First-principles data

MS1 run on wurtzite BAs (No. 186) finished: unit cell volume = 55.07 Å³, number of formula units Z = 2, volume per atom = 13.77 Å³
DFT (r2SCAN) run on Sr2CdTcO6 (P-1) finished: unit cell volume (Z = 1) = 135.1 Å³, volume per atom = 13.51 Å³